Computed values

crystal & space group & theory & remark & bulk modulus [GPa] \\
\hline
Ca3NbO6 & P21/c & r²SCAN & In frozen waves, with the same functional and other k-points, the mode nearest to the one at 319i cm⁻¹ lies at 286i, so that frequency is doubtful; In frozen waves, with the same functional and other k-points, the mode nearest to the one at 130i cm⁻¹ lies at 113i, so that frequency is doubtful & 117 \\